When Cu₂Mg₇S₈ (P3̄m1) is calculated with DFT-PBEsol, the K_0 is 82 GPa.
We ran DFT-r2SCAN on hexagonal RbMgF₃ (P6₃/mmc) (remark: without LO-TO splitting) and found that its top zone-centre optical mode is 534 cm^-1.